Computed values

orthorhombic CaTiO₃(100)/monoclinic Sr₂B₂O₅(001) by r2SCAN+rVV10 → interfacial work of separation 1.32 J/m², shortest interatomic distance across the interface 2.09 Å, interfacial dipole 1.89 eV
monoclinic Fe-Co-Ni compound FeCo₄Ni₈ in C2/m, (110) facet, thickness t = 9.5 Å by GGA-PBEsol → DOS within ~0.2 eV of EF 1.239 states/eV per atom, degree of spin polarisation around EF -75.12 %, largest local magnetic moment (spin contribution) 2.772 μB
P63/mmc Ta2GaC(0001) on P21/c La2SiO5(010) by r2SCAN+rVV10 → shortest interatomic distance across the interface 2.04 Å, interfacial dipole 2.43 eV
hexagonal La-Pt-Zn compound LaPt₄Zn₆ in P-6m2 by N12 → DOS within ~0.4 eV of EF 0.372 states/eV per atom
tetragonal niobium silicide (Nb₃Si₂) in P4/mbm by r²SCAN → surface energy for the energetically favored orientation and termination 1.77 J/m², work function ϕ of the energetically favoured termination of the easiest-to-form crystal face 4.54 eV
a-SiO₂-Y₂O₃-Al₂O₃ (molar ratio 78.8:14.5:6.7) by r2SCAN+rVV10 (remark: a learned potential made the glass; this method failed its lab check; its conductivities tend to be low) → harmonic (Allen-Feldman) thermal conductivity at 100 K 0.411 W/m-K, harmonic (Allen-Feldman) thermal conductivity at 150 K 0.564 W/m-K, harmonic (Allen-Feldman) thermal conductivity at 200 K 0.671 W/m-K, harmonic (Allen-Feldman) thermal conductivity at 250 K 0.747 W/m-K, harmonic (Allen-Feldman) thermal conductivity at 400 K 0.881 W/m-K, harmonic (Allen-Feldman) thermal conductivity at 500 K 0.929 W/m-K
KCuTeBr6 in C2 by r2SCAN+rVV10 → formation enthalpy -0.71 eV per atom
triclinic Se₂F in P1 by r2SCAN+rVV10 and r2SCAN → maximum longitudinal piezoelectric stress coefficient 0.63 C/m², largest longitudinal piezoelectric charge coefficient 17.2 pC/N, magnitude of dh 16.4 pC/N, max. coupling kt² 4.7 %, maximum squared thickness-shear coupling factor 4.5 %, maximum effective transverse piezoelectric coefficient e31,f 0.40 C/m²
Y4Ru3Ag in P4/mmm by r²SCAN → average atomic basin volume of yttrium from Bader analysis 15.1 Å^3, average atomic basin volume of ruthenium from Bader analysis 25.7 Å^3, average atomic basin volume of silver from Bader analysis 27.7 Å^3
cubic cesium potassium copper fluoride (CsK₄Cu₃F₁₂) in Im-3 by r²SCAN → NN Cu–F separation 1.83 Å, NN K–F separation 2.58 Å, NN Cs–F separation 3.37 Å
hexagonal Ti-Ga compound Ti₅Ga₃ in P6₃/mcm, (10-10) facet, outermost layer TiGa, subsurface Ti and, on the other side, outermost layer Ti, subsurface Ti and Ga by r²SCAN → mean surface energy γ 2.02 J/m², mean tensile surface stress τ (in-plane average) 1.4 N/m
monoclinic Ba-Rh-Au compound Ba₁₂RhAu₅ in C2/m by r2SCAN+rVV10 → Ba 5p electron count per atom (filled states) 6.0, EF-referenced center of mass of the occupied Ba 5p partial DOS -14.45 eV, Rh 4d electron count per atom (filled states) 9.1, EF-referenced center of mass of the occupied Rh 4d partial DOS -1.92 eV, Au 5d electron count per atom (filled states) 9.8, EF-referenced center of mass of the occupied Au 5d partial DOS -4.97 eV
rhombohedral lithium manganese americium nitride (Li₃MnAmN₃) in R-3 by r²SCAN → formation energy relative to the convex hull 35 meV per atom, atomization energy per atom 3.85 eV per atom, ρ_calc 6.73 g/cm3, DFT+SOC formation energy -0.786 eV per atom
triclinic FeCr₂Ti₃(PO₄)₆ in P1 by r2SCAN+U → elastic stiffness constant C24 -8.3 GPa, elastic stiffness constant C25 2.7 GPa, elastic stiffness constant C26 15.0 GPa, elastic stiffness constant C34 -6.5 GPa, elastic stiffness constant C35 17.7 GPa, elastic stiffness constant C36 1.7 GPa
tetragonal neptunium nickel germanide (NpNi₂Ge₂) in I4/mmm by r²SCAN → modulus of the germanium nuclear quadrupole coupling e²Qq/h 44.2 MHz, position of the highest-frequency peak in the germanium NQR spectrum 7.37 MHz
MgMoTeO6 in P21212, Al on Mg's site by r2SCAN+rVV10 with HSE06 band edges (remark: further charges may be stable) → unpaired-electron count n_unp at a net charge of +1 0.00, unpaired-electron count n_unp at a net charge of 0 1
hexagonal Ca-Cd-Sn compound CaCdSn in P-62m by HSE → computed E_gap 0.00 eV
monoclinic Y₃ONS₂ in C2/m, T = 600 K by r²SCAN → lattice thermal conductivity κL of an individual 100 nm crystallite along the a axis 2.3 W/m-K, b-axis lattice thermal conductivity of a single 100 nm grain 4.1 W/m-K, lattice thermal conductivity along the c axis within a single 100 nm grain 1.9 W/m-K
SiSeS in Pmmn by r2SCAN+rVV10 → ρ_calc 3.40 g/cm3, energy relative to competing phases 73 meV per atom, atomization energy per atom 4.09 eV per atom; vs observed: SiSeS (phase not stated): density 2.63 g/cm³ (orthorhombic, shock-synthesised)
LiPaO3 in Pnma by r2SCAN shifted to the HSE06 gap → static refractive index n(0) 2.22, electronic contribution to the dielectric constant 4.94, refractive index n (λ = 589 nm) 2.29, Δn(λ → ∞) 0.106, optical anisotropy Δn (589 nm) 0.109, Abbe number Vd 24
monoclinic Ca₂Zn₃Se₃TeS in Cm by GGA-PBEsol → wavenumber of the lowest-lying optical phonon at the Brillouin zone centre (negative if imaginary) 46.00 cm⁻¹
rhombohedral Ca-Pd compound Ca₃Pd₂ in R-3 by r²SCAN → reflectance at 450 nm 45 %, reflectance at 550 nm 52 %, reflectance at 633 nm 62 %, reflectance at 650 nm 63 %
CuCdAlS3 in Cm, -1% biaxial strain in the (001) plane by optB88-vdW → strain energy per atom 0.989 meV per atom, mean in-plane stress (negative in compression) -0.858 GPa
monoclinic potassium cerium silver sulfide (K₂CeAg₂S₄) in C2/m, uniaxially strained by -1.5% along [001] by HSE → computed Eg (direct) 1.687 eV
LaRhTe in P3m1 by r²SCAN → small-sphere absorption in water over the 400–700 nm range 15 μm²/μm³, small-sphere absorption in water over the 700–1350 nm range 2.9 μm²/μm³
cubic potassium zirconium iridium oxide (K₂ZrIrO₆) in Fm-3m by r²SCAN → magnetic moment per atom 0.00 μB per atom
hexagonal Zr-W-Al compound Zr₂W₃Al in P6₃/mmc by r²SCAN → G 76 GPa, tensile modulus 200 GPa
monoclinic Cu-Au compound Cu₅Au₇ in C2/m by r²SCAN → N(EF) including spin-orbit coupling 0.27 per eV per atom
Sc4GeS2 in Cmcm by r²SCAN → density of states at the Fermi level 0.65 per eV per atom
cubic barium palladium titanium oxide (Ba₂PdTiO₆) in Fm-3m, n-type conduction by r2SCAN + SOC (remark: The undoped crystal's own electrons and holes change the coefficient by 10 μV/K or more up to 10¹⁸ per cm³ at 600 K and up to 10¹⁹ at 900 K, and the second set's often at heavier doping and lower temperature too. Those values hang on the gap, and on giving electrons and holes the same relaxation time. r2SCAN usually makes a gap too narrow. HSE06 gives these bands a gap of 2.05 eV) → (PF/τ)_max (300 K) 39 ×10¹⁰ W/(m K² s), (PF/τ)_max (600 K) 68 ×10¹⁰ W/(m K² s), (PF/τ)_max (900 K) 94 ×10¹⁰ W/(m K² s)
PtCo3Al4 in Im-3m by r²SCAN → R(589 nm) 38.37 %, refractive index n (λ = 589 nm) 2.728, extinction coefficient k at 589 nm 1.952, refractive index n (λ = 193 nm) 2.281, extinction coefficient k at 193 nm 2.016
tetragonal Y-Ag-Au compound Y₃Ag₂Au in P4/mmm, (103) facet, outermost layer Y₃Ag₂Au, subsurface Y₃Ag₂Au by r²SCAN → mean of the two principal surface stresses (tension positive) 1.0 N/m